First-principles data

## Mg2Sc2Se5 (#164)
r²SCAN+rVV10 results
cell volume V: 227.5 Å³
number of atoms in the cell: 9